Computed values

Within G₀W₀@r2SCAN, InGeTe3 (#162) is found to have a calculated electronic energy gap Eg in the G0W0 approximation of 0.88 eV.